Crystal, Space group, Theory, Result
V2Te3Se, Pm, r2SCAN+rVV10, resistivity times mean free path along worst axis 102 ×10⁻¹⁶ Ω m²
barium silicide BaSi₆, #63, DFT-r2SCAN, resistivity times mean free path along worst axis 46.1 ×10⁻¹⁶ Ω m²
intermetallic La₃Au₄Sn₂, #12, DFT-r2SCAN, resistivity times mean free path along worst axis 54.4 ×10⁻¹⁶ Ω m²
chromium cobalt phosphide CrCo₃P₄, #6, DFT-r2SCAN, resistivity times mean free path along worst axis 100 ×10⁻¹⁶ Ω m²
intermetallic FeCo₃, #123, DFT-r2SCAN, resistivity times mean free path along worst axis 9.92 ×10⁻¹⁶ Ω m²; spin polarisation of current 54 %
strontium tantalum selenide SrTa₃Se₆, #193, r2SCAN+rVV10, resistivity times mean free path along worst axis 93.0 ×10⁻¹⁶ Ω m²
Co₂GeAs, #14, DFT-r2SCAN, resistivity times mean free path along worst axis 48.8 ×10⁻¹⁶ Ω m²
intermetallic Sc₂PtGa₃, #156, DFT-r2SCAN, resistivity times mean free path along worst axis 27.9 ×10⁻¹⁶ Ω m²
lanthanum gold aluminum silicide LaAu₄Al₈Si, #99, DFT-r2SCAN, resistivity times mean free path along worst axis 52.1 ×10⁻¹⁶ Ω m²
La₃Te₂S₂, #12, r2SCAN+rVV10, resistivity times mean free path along worst axis 67.8 ×10⁻¹⁶ Ω m²
dysprosium iridium silicide Dy₅Ir₄Si₁₀, #127, DFT-r2SCAN, resistivity times mean free path along worst axis 44.9 ×10⁻¹⁶ Ω m²
barium tin antimonide BaSnSb₂, #140, r2SCAN+rVV10, resistivity times mean free path along worst axis 113 ×10⁻¹⁶ Ω m²
Sc₄Te₃Se, #65, DFT-r2SCAN, resistivity times mean free path along worst axis 35.1 ×10⁻¹⁶ Ω m²
niobium antimonide NbSb, #63, DFT-r2SCAN, resistivity times mean free path along worst axis 29.7 ×10⁻¹⁶ Ω m²
MnPd2Cu, P4/mmm, DFT-r2SCAN, resistivity times mean free path along worst axis 13.0 ×10⁻¹⁶ Ω m²; spin polarisation of current 40 %
intermetallic La₂ScZn, #44, DFT-r2SCAN, resistivity times mean free path along worst axis 32.1 ×10⁻¹⁶ Ω m²